First-principles data

C14 Laves phase Na2Ba (P63/mmc) by PBEsol => electron-phonon-coupling-weighted log-average phonon energy 7.0 meV, product λ⟨ω²⟩ of EPC constant and mean square phonon frequency 13 meV²
ordered Hf0.5Zr0.5N (R-3m) by PBEsol => electron-phonon-coupling-weighted log-average phonon energy 29.3 meV, London penetration depth λL in the clean limit 31 nm, superconducting coherence length in the clean limit 111 nm, spread of SC gap Δ(k) over the FS 42 %, product λ⟨ω²⟩ of EPC constant and mean square phonon frequency 1092 meV²
Bi2 Tl1 (Cmmm) by PBEsol => electron-phonon-coupling-weighted log-average phonon energy 5.3 meV, London penetration depth λL in the clean limit 36 nm, superconducting coherence length in the clean limit 165 nm, spread of SC gap Δ(k) over the FS 43 %, product λ⟨ω²⟩ of EPC constant and mean square phonon frequency 43 meV²
Be1 Ca1 Rh6 Si3 (P-6m2) by PBEsol => electron-phonon-coupling-weighted log-average phonon energy 20.2 meV, product λ⟨ω²⟩ of EPC constant and mean square phonon frequency 169 meV²
SrGa (Cmcm) by PBEsol => electron-phonon-coupling-weighted log-average phonon energy 9.0 meV, London penetration depth λL in the clean limit 84 nm, superconducting coherence length in the clean limit 284 nm, spread of SC gap Δ(k) over the FS 85 %, product λ⟨ω²⟩ of EPC constant and mean square phonon frequency 68 meV²